formula  space group  functional  result
AgF2  Immm  r2SCAN+D3(BJ)  average DOS within approximately ±0.4 eV of the Fermi level 0.569 states/eV per atom
Ti-Zn-Al compound Ti2Zn3Al3  Pmmm, #47  LDA  average DOS within approximately ±0.2 eV of the Fermi level 0.374 states/eV per atom